First-principles data

According to HSE06+D3, ZnSnC8O8N12H20Cl4 (space group #2) has a net spin moment of 0.00 μ_B/atom.

According to PBEsol, In2AgMnTe4 (space group #121) (under biaxial strain of -1.5% in the (001) plane) has a net spin moment of 0.52 μ_B/atom.

At the r2SCAN level, CuRaNaF6 (space group #149) shows a net spin moment of 0.00 μ_B/atom.

At the r2SCAN level, Rh4FeCuSe8 (space group #216) shows a net spin moment of 0.00 μ_B/atom.